At the r2SCAN level, Zr10CuSn7 (P-31m) shows an imaginary part of the interband dielectric function at 3 eV of 14 and an imaginary part of the interband dielectric function at 5 eV of 12.